[PET-MAD-S 1.6 (machine-learned potential)] alpha-Sn (Fd-3m, No. 227): volume of the conventional unit cell = 285.1 Å³, number of atoms in the cell = 8